RbAg2F4 in C2/c, no. 15 was studied in r2SCAN, where its Ag–F nearest-neighbor distance equals 2.10 Å and its Rb–F nearest-neighbor distance equals 2.83 Å.

Cs3Pb2MgF9 in P-3m1, no. 164 was studied in r2SCAN, where its Mg–F nearest-neighbor distance equals 2.02 Å, its Pb–F nearest-neighbor distance equals 2.40 Å and its Cs–F nearest-neighbor distance equals 3.24 Å.

Within r2SCAN, Bi3O2(PO4)2 in P-1 is found to have a P–O nearest-neighbor distance of 1.53 Å and a Bi–O nearest-neighbor distance of 2.15 Å.

Within r2SCAN+U, Sr3Cr2O8 in C2, no. 5 is found to have a Cr–O nearest-neighbor distance of 1.68 Å and a Sr–O nearest-neighbor distance of 2.43 Å.